First-principles data

[PET-MAD-S 1.6 (machine-learned potential)] orthorhombic Y3CTe in Cmcm, no. 63: unit cell volume = 470.3 Å³, number of formula units Z = 4